Calculated properties

Cu2CdGeTe4 (I-42m), Sb on Ge's site, in the growth that favours it most by r²SCAN+rVV10 with HSE06 band edges → energy of formation for net charge +1 with the electron chemical potential at the VBM 0.57 eV, energy of formation for net charge 0 with the electron chemical potential at the VBM 1.05 eV, energy of formation for net charge -1 with the electron chemical potential at the VBM 1.93 eV
Li5AlO4 (Pbca), interstitial O, in the growth that favours it most by r²SCAN with HSE06 band edges → energy of formation for net charge +1 with the electron chemical potential at the VBM 1.16 eV, energy of formation for net charge 0 with the electron chemical potential at the VBM 1.98 eV, energy of formation for net charge -1 with the electron chemical potential at the VBM 5.73 eV, energy of formation for net charge -2 with the electron chemical potential at the VBM 9.82 eV